Computed values

Crystal & Symmetry & Functional & Remark & K/μ & Longitudinal sound velocity v$_{L}$ [km s⁻¹] & Transverse acoustic velocity [km s⁻¹] & Debye velocity [km s⁻¹] & Θ$_{D}$ [K] & Glass limit of κ$_{lat}$ [W/mK] \\
\hline
YNiPd & Imma, #74 & DFT-r2SCAN & metallic, and in good metals electrons carry most of the heat & 2.83 & 4.79 & 2.35 & 2.64 & 306 & 0.80 \\
Cd$_{2}$SnSiP$_{4}$ & I$\bar{4}$, #82 & DFT-r2SCAN & - & 2.02 & 5.24 & 2.86 & 3.19 & 332 & 0.75 \\
AlTeS$_{3}$ & P2$_{1}$/c, #14 & r2SCAN+rVV10 & - & 1.56 & 3.53 & 2.07 & 2.30 & 234 & 0.50 \\
Sc$_{4}$Pt$_{2}$AgGa & R$\bar{3}$m, #166 & DFT-r2SCAN & metallic, and in good metals electrons carry most of the heat & 2.77 & 4.56 & 2.25 & 2.53 & 285 & 0.72 \\
AsI$_{3}$F$_{6}$ & P$\bar{1}$, #2 & r2SCAN+rVV10 & - & 2.21 & 2.29 & 1.22 & 1.36 & 144 & 0.33 \\
Cs$_{3}$Mo$_{2}$O$_{7}$Br & P6$_{3}$/mmc, #194 & DFT-r2SCAN & - & 2.12 & 2.96 & 1.59 & 1.78 & 187 & 0.42 \\
bismuth selenochloride (BiSeCl) & Pnma, #62 & r2SCAN+rVV10 & - & 1.97 & 2.59 & 1.43 & 1.59 & 159 & 0.34 \\
Ba$_{2}$Au$_{4}$Ga$_{3}$Si & P$\bar{4}$m2, #115 & DFT-r2SCAN & metallic, and in good metals electrons carry most of the heat & 3.06 & 3.22 & 1.53 & 1.73 & 182 & 0.44 \\